Computed values

PET-OMat-S+D3(BJ) (machine-learned potential) predicts that Cu2MgSiTe4 (I-42m, no. 121) has a volume of the unit cell (16 atoms) of 432.9 Å³ and a volume per atom of 27.05 Å³.